Calculated properties

We ran r²SCAN+rVV10 on PbGeTeSe in Pmn2$_{1}$ and found that its density is 7.12 g/cm³, its energy above competing phases is 48 meV/atom and its cohesive energy is 3.40 eV/atom.

When LaPtSi$_{2}$ in Cmcm is calculated with DFT-r2SCAN, the density is 8.23 g/cm³, the energy above competing phases is -23 meV/atom, the cohesive energy is 5.84 eV/atom and the states at Fermi level is 0.33 per eV per atom.

Measurements on VO2 (monoclinic, P21/c) find a cohesive energy of 5.9241 eV per atom (0 K). Measurements on VO2 (tetragonal, P42/mnm) find a density of 4.65 g/cm³ (theoretical density). We ran DFT-r2SCAN on VO2 in P21/c and found that its density is 4.72 g/cm³, its energy above competing phases is 14 meV/atom, its cohesive energy is 6.07 eV/atom and its states at Fermi level is 0.22 per eV per atom.

Measurements on GeTe (R3m) find a density of 6.14 g/cm³ and a cohesive energy of 589 kJ/mol (heats of formation). When GeTe in Cmcm is calculated with r²SCAN+rVV10, the density is 5.39 g/cm³, the energy above competing phases is 57 meV/atom, the cohesive energy is 3.29 eV/atom and the states at Fermi level is 0.18 per eV per atom.

We ran DFT-HSE06 on ScKSe$_{2}$ in R3m and found that its density is 3.498 g/cm³, its mean distance to the nearest neighbour is 2.825 Å, its lattice constant a is 4.002 Å, its lattice constant c is 24.84 Å and its mean distance from the K site to its 4 nearest neighbours is 3.177 Å.

When Ca$_{2}$HfNb$_{4}$O$_{9}$ in P4/mmm is calculated with DFT-r2SCAN, the density is 6.20 g/cm³, the energy above competing phases is 138 meV/atom, the cohesive energy is 6.72 eV/atom and the states at Fermi level is 0.17 per eV per atom.

We ran DFT (LDA) on MgAl$_{7}$ in Fm$\bar{3}$m and found that its density is 2.70 g/cm³, its energy above competing phases is 11 meV/atom and its states at Fermi level is 0.33 per eV per atom.

We ran r²SCAN+D3(BJ) on C$_{10}$H$_{8}$Br$_{2}$F$_{2}$Sb$_{2}$Pt in P$\bar{1}$ and found that its density is 3.766 g/cm³, its mean distance to the nearest neighbour is 1.358 Å, its lattice constant a is 3.945 Å, its lattice constant b is 8.773 Å, its lattice constant c is 9.813 Å and its mean distance from the F site to its first shell of neighbours is 1.991 Å.

We ran r²SCAN+rVV10 on Sn$_{3}$Sb$_{2}$Te$_{6}$ in R$\bar{3}$m and found that its density is 6.37 g/cm³, its energy above competing phases is 2 meV/atom and its cohesive energy is 3.00 eV/atom.

When PtSnTe in Pca2$_{1}$ is calculated with DFT-r2SCAN, the density is 10.45 g/cm³, the energy above competing phases is -93 meV/atom and the cohesive energy is 4.30 eV/atom.

When V$_{2}$MoSe$_{6}$ in P3m1 is calculated with r²SCAN+rVV10, the density is 6.03 g/cm³, the energy above competing phases is 4 meV/atom and the cohesive energy is 4.38 eV/atom.

When PtGe in C2/m (at 2 GPa) is calculated with DFT-r2SCAN, the density is 12.43 g/cm³, the mean distance to the nearest neighbour is 2.417 Å and the mean distance from the Pt site to its 4 nearest neighbours is 2.535 Å.

When non-crystalline Si$_{0.58}$Sr$_{0.28}$Al$_{0.08}$Ti$_{0.06}$O$_{1.68}$ is calculated with a learned potential, the density is 3.032 g/cm³, the number density is 67.288 atoms/nm³ and the mean coordination of the cations is 4.872.

We ran DFT-r2SCAN on Cs2AuBi in Cmme and found that its density is 6.06 g/cm³, its energy above competing phases is 22 meV/atom and its cohesive energy is 2.29 eV/atom.

We ran DFT-r2SCAN on Cu$_{72}$AgSi$_{23}$ in P$\bar{6}$m2 and found that its density is 7.88 g/cm³, its energy above competing phases is 29 meV/atom, its cohesive energy is 4.12 eV/atom and its states at Fermi level is 0.27 per eV per atom.

When Ge$_{6}$SnS$_{3}$Se$_{4}$ in Cm is calculated with DFT-PBEsol, the density is 5.316 g/cm³, the mean distance to the nearest neighbour is 2.601 Å, the lattice constant a is 17.28 Å, the lattice constant b is 3.896 Å, the lattice constant c is 9.586 Å and the β of the conventional cell is 110.7 °.